formula  space group  theory  result
Ti$_2$VGe$_6$  C222, #21  r2SCAN  unit cell volume 275.4 Å³; number of atoms in the cell 18
Sr$_4$Ni$_3$Sb  Pmm2, #25  HSE06  unit cell volume 226.1 Å³; number of atoms in the cell 8
titanite-type CaSi$_2$O$_5$  -  PBEsol, at 300 K with vibrations, on the crystal relaxed again in that  unit cell volume (Z = 4) 325.1 Å³; volume per atom 10.16 Å³
Ni$_3$Ir$_4$  I4/mmm, #139  MACE-MPA-0 (machine-learned potential)  unit cell volume (14 atoms) 184.3 Å³; volume per atom 13.17 Å³
Pd3AgSn  R3m  PBE  unit cell volume (hexagonal axes, 15 atoms) 269.8 Å³
GeSb$_2$Se$_2$Te$_2$  R3m, #160  rev-vdW-DF2  unit cell volume (hexagonal axes, 21 atoms) 599.4 Å³; volume per atom 28.54 Å³
Ag$_2$SnHfO$_4$  Cm, #8  vdW-DF-cx  unit cell volume (16 atoms) 212.8 Å³
Zr$_4$As$_2$O$_{13}$  C2, #5  r2SCAN  unit cell volume 546.4 Å³; number of formula units Z 2; volume per atom 14.38 Å³
double perovskite Ba$_2$MgTeO$_6$  -  r2SCAN  unit cell volume 538.8 Å³; number of formula units Z 4; volume per atom 13.47 Å³
tetragonal CsSnBr$_3$  -  HSE06  unit cell volume (10 atoms) 397.8 Å³
AgReO4  I41/a  r2SCAN  unit cell volume 334.1 Å³; number of atoms in the cell 24; volume per atom 13.92 Å³
Co$_2$Ni$_3$Ag  P4/mmm, #123  r2SCAN  unit cell volume 70.62 Å³; number of formula units Z 1; volume per atom 11.77 Å³